DFT results

We ran DFT (PBEsol) on Pt4AuCu5 [P4/mmm] and found that its density of states within about 0.2 eV of the Fermi level is 0.710 states/eV per atom.